Calculated properties

Compound & Symmetry & Functional & Total spin moment per formula unit [μB] \\
\hline
LiH2PO4 & Cc & r2SCAN & 0.00 \\
Sb2 Sc1 Y1 & P4/mmm, no. 123 & r2SCAN & 0.00 \\
Mn24 Ni5 & C2, no. 5 & r2SCAN & 0.00 \\
Cl2 S7 Te1 & Cm, no. 8 & r2SCAN+D4 & 0.00 \\
Eu2 O6 Ta1 Yb1 & C2/m, no. 12 & r2SCAN & 13.0 \\
Bi3 Ge2 O11 Pt1 & P222, no. 16 & r2SCAN & 0.00 \\
Co3 Se2 Sn2 & R-3m, no. 166 & PBE & 0.86 \\
Mo5 Nb7 & P4/mmm, no. 123 & r2SCAN & 0.00 \\